Benchmark for rankinite (Ca3Si2O7)

Density
- calculated, r2SCAN: 2.98 g/cm³
- calculated, r²SCAN+rVV10: 3.02 g/cm³
- expt.: 2.99 g/cm³ (rankinite, from X-ray cell)
- expt.: 3 g/cm³ (rankinite, calculated from X-ray cell)
- expt.: 2.988 g/cm³ (298 K)

Heat capacity at 300 K
- calculated, r²SCAN, quasi-harmonic to first order, at constant pressure, with the electrons' part, if any: 214.8 J/(K mol Ca3Si2O7)
- expt.: 51.066 cal/(mol K) (heat capacity, rankinite, 298 K)
- expt.: 51.24 cal/(mol K) (heat capacity, 298 K)

Formation energy
- calculated, r²SCAN+rVV10: -3.347 eV/atom
- calculated, r2SCAN: -3.302 eV/atom
- expt.: -946.7 kcal/mol, or -3.421 eV/atom (formation enthalpy)
- expt.: -3949 kJ/mol, or -3.4107 eV/atom (formation enthalpy, rankinite, 298.15 K)